DFT results

Calculations on a Be-on-Al substitution (Be(Al)) in rhombohedral MgAl2TiO6 (R3) (site 3a at 0 0 0.21) with r2SCAN with HSE06 band edges yield a ZPL energy for electron capture by the 0 charge state of 3.99 eV, a relaxation energy E_rel (electron capture, initial charge 0) of 1.23 eV, an average phonon energy for electron capture in charge state 0 of 70 meV, a lower bound on the HR factor for electron capture at charge 0 of 17.5, a classical NMP barrier (e⁻ capture, initial charge state 0) of 1.55 eV and a vertical emission energy for radiative electron capture by the 0 state of 2.76 eV.
With r2SCAN+U, we obtain for tetragonal CuBe4O5 (P42/mmc) a bulk modulus B0 of 213 GPa.
Calculations on YTiNbO6 (P-31c) with HSE06 yield a computed band gap of 4.93 eV.
With HSE06 + spin-orbit coupling, we obtain for holes in kesterite AgCuZnSnSe4 a largest ratio of power factor to scattering time at room temperature of 10 ×10¹⁰ W/(m K² s), a largest ratio of power factor to scattering time at 600 K of 35 ×10¹⁰ W/(m K² s) and a largest ratio of power factor to scattering time at 900 K of 61 ×10¹⁰ W/(m K² s).
With r2SCAN+U, we obtain for K2Co2PtO6 (C2/m) a volume of 12.5 A^3/atom.
With r2SCAN, we obtain for PdCu4Ag (F-43m) a plasma frequency ωp of 6.17 eV, an RMS Fermi velocity of 6.43 ×10⁵ m/s and a product of electrical resistivity ρ and carrier mean free path λ of 9.95 ×10⁻¹⁶ Ω m².
Calculations on trigonal Cd3ZnS2Te2 (P3m1) (at 6 GPa) with LDA (remark: doubtful: the gap is so narrow that the bands may be crossed or inverted) yield a computed band gap of 0.05 eV.
Calculations on rhombohedral YInSeS (R3m) with r2SCAN+rVV10 yield a modulus of elasticity in shear of 18.6 GPa, an E of 47.6 GPa, a Poisson's ratio (μ) of 0.28, a density ρ of 4.82 g/cm^3, a K of 35.3 GPa and a universal anisotropy index (5G_V/GR + KV/KR − 6) of 0.49.